Simulation summary

Compound	Symmetry	Theory	Remark	Result
SrYCuTe2Se	Cmcm	r2SCAN + SOC	The undoped crystal's own electrons and holes change the coefficient by 10 μV/K or more up to 10¹⁸ per cm³ at 900 K, and the second set's often at heavier doping and lower temperature too. Those values hang on the gap, and on giving electrons and holes the same relaxation time. r2SCAN usually makes a gap too narrow. HSE06 gives these bands a gap of 1.10 eV	undoped Seebeck coefficient at 600 K -61 uV/K; undoped Seebeck coefficient at 900 K -69 uV/K
zircon-type YVO$_4$ (110) contacted by hexagonal Mg (10$\bar{1}$0)	-	r2SCAN+rVV10 with HSE06 band edges	this method failed a lab check: a barrier's change between two metals on one substrate	n-type SBH 0.290 eV; p-type SBH 4.16 eV